Calculated properties

- RbPaBr6 in R-3m: HSE calculated min. direct gap 3.18 eV, calculated SOC-corrected band gap 2.96 eV
- triclinic Mg2Si2P2SbAs in P1: PBEsol+SOC (remark: doubtful: it includes the strain energy of another functional's geometry) energy of mixing ΔE_mix (reference states: MgSiPAs and MgSiPSb, both in space group Cc) 8.267 meV per atom
- La3Ru2Ga7 in Cmmm: r²SCAN optical reflectivity R at 450 nm 48 %, optical reflectivity R at 550 nm 47 %, optical reflectivity R at 633 nm 48 %, optical reflectivity R at 650 nm 47 %
- hexagonal zinc indium sulfide in P-3m1, free holes: r²SCAN with spin–orbit coupling (remark: The undoped crystal's own electrons and holes change the coefficient by 10 μV/K or more up to 10¹⁹ per cm³ at 600 K and up to 10²⁰ at 900 K, and the second set's often at heavier doping and lower temperature too. Those values, of which some even have their sign reversed, hang on the gap, and on giving electrons and holes the same relaxation time. r2SCAN usually makes a gap too narrow. HSE06 gives these bands a gap of 1.00 eV) absolute Seebeck coefficient S(T = 300 K) at doping level N = 1e+18 cm⁻³ 679 μV K⁻¹, absolute Seebeck coefficient S(T = 300 K) at doping level N = 1e+19 cm⁻³ 480 μV K⁻¹, absolute Seebeck coefficient S(T = 300 K) at doping level N = 1e+20 cm⁻³ 280 μV K⁻¹, absolute Seebeck coefficient S(T = 300 K) at doping level N = 1e+21 cm⁻³ 79 μV K⁻¹